DFT results

## Y4AgAu2 in R-3m
r2SCAN results
density of states at the Fermi level with spin-orbit coupling: 0.83 per eV per atom

## La2YRh4Sb3 in P-4m2
r2SCAN results
density of states at the Fermi level with spin-orbit coupling: 0.62 per eV per atom

## CaCoSn2 in Cmcm
r2SCAN results
density of states at the Fermi level with spin-orbit coupling: 0.40 per eV per atom

## Cd2SnSiAs4 in I-42m
r2SCAN+rVV10 results
density of states at the Fermi level with spin-orbit coupling: 0.007 per eV per atom

## Pd8Ge2Bi in C2/m
r2SCAN results
density of states at the Fermi level with spin-orbit coupling: 0.39 per eV per atom

## Rb2Cu2MnTe4 in C2/m
r2SCAN+rVV10 results
density of states at the Fermi level with spin-orbit coupling: 0.31 per eV per atom

## NbMoIr6 in P-6m2
r2SCAN results
density of states at the Fermi level with spin-orbit coupling: 0.46 per eV per atom

## Ba2GaSnP in P21/m
r2SCAN+rVV10 results
density of states at the Fermi level with spin-orbit coupling: 0.03 per eV per atom

## Ca2NbIr4Ge3 in P-4m2
r2SCAN results
density of states at the Fermi level with spin-orbit coupling: 0.56 per eV per atom

## PaRh3H in Pm-3m
r2SCAN results
density of states at the Fermi level with spin-orbit coupling: 0.71 per eV per atom

## Ca3W3N5 in P-1
r2SCAN results
density of states at the Fermi level with spin-orbit coupling: 0.20 per eV per atom
SOC-corrected cohesive energy: 5.55 eV/atom

## LiNbOsAl in F-43m
r2SCAN results
density of states at the Fermi level with spin-orbit coupling: 0.68 per eV per atom
SOC-corrected cohesive energy: 5.24 eV/atom

## Cs2Hg3CdF12 in R-3m
r2SCAN results
density of states at the Fermi level with spin-orbit coupling: 0.25 per eV per atom

## MnPt6Sn in P4/mmm
r2SCAN results
density of states at the Fermi level with spin-orbit coupling: 0.76 per eV per atom

## Ca2Sb3 in Pnna
r2SCAN+rVV10 results
density of states at the Fermi level with spin-orbit coupling: 0.20 per eV per atom

## ThNiAs in I41md
r2SCAN results
density of states at the Fermi level with spin-orbit coupling: 0.66 per eV per atom

## YSc2Sn in Cmcm
r2SCAN results
density of states at the Fermi level with spin-orbit coupling: 0.64 per eV per atom

## Pt3Si in Pnma
r2SCAN results
density of states at the Fermi level with spin-orbit coupling: 0.21 per eV per atom
SOC-corrected cohesive energy: 5.51 eV/atom

## Hf2Fe3Sn in P63/mmc
r2SCAN results
density of states at the Fermi level with spin-orbit coupling: 0.48 per eV per atom

## Zr4TaIn3 in I4/mmm
r2SCAN results
density of states at the Fermi level with spin-orbit coupling: 0.34 per eV per atom

## Cu3Au4In in I4/mmm
r2SCAN results
density of states at the Fermi level with spin-orbit coupling: 0.30 per eV per atom

## Sr2AgHfS5 in Cmc21
r2SCAN results
density of states at the Fermi level with spin-orbit coupling: 0.31 per eV per atom

## La2AgSn8 in P4/mmm
r2SCAN results
density of states at the Fermi level with spin-orbit coupling: 0.50 per eV per atom

## La2PdPt3Ga2 in P3m1
r2SCAN results
density of states at the Fermi level with spin-orbit coupling: 0.45 per eV per atom

## Pt2Cu3Zn3 in Pmmm
r2SCAN results
density of states at the Fermi level with spin-orbit coupling: 0.29 per eV per atom
SOC-corrected cohesive energy: 3.64 eV/atom

## SrBi2InO6 in R3
r2SCAN results
density of states at the Fermi level with spin-orbit coupling: 0.16 per eV per atom

## IrAgGa4 in Cmmm
r2SCAN results
density of states at the Fermi level with spin-orbit coupling: 0.24 per eV per atom

## Ti2FeSb in P21/m
r2SCAN results
density of states at the Fermi level with spin-orbit coupling: 0.53 per eV per atom

## Ta4GeC2S in P-6m2
r2SCAN results
density of states at the Fermi level with spin-orbit coupling: 0.39 per eV per atom

## Sc4Ru2Sn5 in P2/m
r2SCAN results
density of states at the Fermi level with spin-orbit coupling: 0.51 per eV per atom

## Nb3WMn8 in P3m1
r2SCAN results
density of states at the Fermi level with spin-orbit coupling: 0.65 per eV per atom
SOC-corrected cohesive energy: 4.39 eV/atom

## Te3Se in Im-3m
r2SCAN+rVV10 results
density of states at the Fermi level with spin-orbit coupling: 0.53 per eV per atom